DFT results

Y3IrO6 [R-3], interstitial Y | r²SCAN with HSE06 band edges | number of unpaired spins in charge state +3: 0.00 | number of unpaired spins in charge state +2: 1 | number of unpaired spins in charge state +1: 0.00 | number of unpaired spins in charge state 0: 1 | number of unpaired spins in charge state -1: 0.00
CaVSbO6 [P-31c] | DFT (r2SCAN) | electron effective mass in the ab plane: 0.96 m₀ | electron mass parallel to the c-axis: 13 m₀